Calculated properties

Compound & Symmetry & Theory & Result \\
\hline
Ti2SiP3 & #115 & r2SCAN & ρλ along the worst axis 94.4 ×10⁻¹⁶ Ω m² \\
Sr3Fe2O5 & #65 & PBEsol & net magnetic moment μ 0.57 Bohr magnetons per atom \\